First-principles data

* MgHgSi$_{2}$As$_{4}$ (space group I$\bar{4}$): r2SCAN (remark: signs depend on the cell's orientation) SHG coefficient d$_{14}$ 129 pm/V, SHG coefficient d$_{31}$ -14.4 pm/V
* La$_{5}$AgSe$_{8}$ (space group I$\bar{4}$): r2SCAN (remark: signs depend on the cell's orientation) SHG coefficient d$_{14}$ 8.46 pm/V, SHG coefficient d$_{31}$ 1.38 pm/V